First-principles data

| compound | theory | electron barrier from the first layer into the second [eV] | calculated first layer's gap [eV] | calculated second layer's gap [eV] |
|---|---|---|---|---|
| β-Al1.5In0.5O3/β-AlGaO3 on β-Ga2O3(−201) | a dielectric-dependent hybrid with spin–orbit coupling | -0.182 | 6.107 | 6.054 |